crystal & symmetry & functional & remark & result \\
\hline
PdCu$_7$ & Pmm2, #25 & GFN1-xTB (tight binding) & - & unit cell volume (8 atoms) 112.0 Å³ \\
Ga$_3$B$_2$P$_3$Sb$_2$ & R3m, #160 & MACE-MPA-0 (machine-learned potential) & - & volume of the unit cell (hexagonal axes) 591.8 Å³; number of atoms in the cell 30 \\
MoSSe & P63mc & MACE-MPA-0+D3(BJ) (machine-learned potential) & - & unit cell volume (6 atoms) 112.9 Å³; volume per atom 18.81 Å³ \\
WCo$_4$Rh$_4$ & Cm, #8 & r²SCAN & - & volume of the unit cell 232.4 Å³; number of atoms in the cell 18; volume per atom 12.91 Å³ \\
SiGe & I$\bar{4}$m2, #119 & GFN1-xTB (tight binding) & - & cell volume V 71.56 Å³; number of atoms in the cell 4 \\
Sn$_3$S$_{13}$ & P2$_1$/m, #11 & r²SCAN+rVV10 & - & conventional cell volume (32 atoms) 791.4 Å³; volume per atom 24.73 Å³ \\
RuIr & P4/mmm, #123 & GGA-PBE & - & volume of the conventional unit cell (2 atoms) 28.19 Å³ \\
Zr$_3$SnO$_8$ & P$\bar{4}$3m, #215 & HSE & - & unit cell volume (12 atoms) 133.5 Å³ \\
K$_2$CoFeO$_4$ & Pc, #7 & r²SCAN+U & - & unit-cell volume (Z = 2) 249.8 Å³ \\
SbP3 & R3 & LAK & - & volume of the unit cell (hexagonal axes) 297.0 Å³; number of formula units Z 3; volume per atom 24.75 Å³ \\
antifluorite Be$_2$B & - & B3LYP & - & cell volume 95.28 Å³; number of atoms in the cell 12 \\
K2PbSnP2 & P3m1 & LAK & - & volume of the unit cell 189.3 Å³; number of formula units Z 1 \\
Ta$_3$TiO$_8$ & I$\bar{4}$2m, #121 & HISS & - & unit-cell volume 248.0 Å³; number of formula units Z 2 \\
Mn$_7$F$_{12}$ & R$\bar{3}$, #148 & HSE & - & unit cell volume (hexagonal axes, Z = 3) 856.1 Å³ \\
Fe & I-43m & GGA-PBE & doubtful & cell volume 697.8 Å³; number of atoms in the cell 58 \\
Hg$_3$TaS$_2$ & R3m, #160 & optB86b-vdW & - & unit-cell volume (hexagonal axes, 18 atoms) 419.0 Å³; volume per atom 23.28 Å³ \\
YMg$_3$N$_3$ & Pnma, #62 & r²SCAN & - & cell volume (28 atoms) 374.1 Å³; volume per atom 13.36 Å³ \\
InClBr$_2$ & P1, #1 & r²SCAN+rVV10 & - & volume of the conventional unit cell 236.7 Å³; number of formula units Z 2 \\
Ho$_3$Ni$_6$Ga$_2$ & Im$\bar{3}$m, #229 & r²SCAN & - & cell volume (Z = 4) 679.8 Å³; volume per atom 15.45 Å³ \\
YNiAl3 & Pnma & PET-OMat-S (machine-learned potential) & - & conventional cell volume 351.0 Å³; number of atoms in the cell 20; volume per atom 17.55 Å³ \\
YRu$_4$Sn$_6$ & I$\bar{4}$2m, #121 & r²SCAN & - & unit cell volume (22 atoms) 462.7 Å³ \\
B1 NaF & - & MACE-MPA-0 (a learned potential that was trained on PBE), at its own relaxed structure and not DFT's & - & unit cell volume (8 atoms) 106.6 Å³ \\
B2 NiMn & Pm-3m & r²SCAN & - & unit cell volume (Z = 1) 24.96 Å³; volume per atom 12.48 Å³ \\
HfZrN$_2$ & R$\bar{3}$m, #166 & r²SCAN & - & cell volume (hexagonal axes, 12 atoms) 142.0 Å³ \\